Computed values

Mg9InSn2 [P4/mmm] by DFT (r2SCAN) => In 5s projected DOS at the Fermi level (states/eV per In atom) 0.043, In 5p projected DOS at the Fermi level (states/eV per In atom) 0.66, Sn 5s projected DOS at the Fermi level (states/eV per Sn atom) 0.028, Sn 5p projected DOS at the Fermi level (states/eV per Sn atom) 0.37